First-principles data

compound	symmetry	system	theory	result
BaAs₂O₆	C2/c	v_O defect, 8f site, fractional coordinates 0.18, 0.38, 0.04	HSE06 hybrid DFT	transition level (+2/0) above Ev 2.34 eV; transition level (+2/0) below Ec 2.66 eV
Sr2In	Pnma	-	r2SCAN meta-GGA	E_above_hull 7 meV per atom; energy of cohesion 2.42 eV/atom; mass per unit volume 4.08 g/cm³